Simulation summary

[r2SCAN+rVV10] P-1 In4Sn3O12(001) covered by P-6m2 NbN(10-10) (remark: this method failed a lab check: work of separation): ideal work of separation (W_sep) = 1.11 J/m2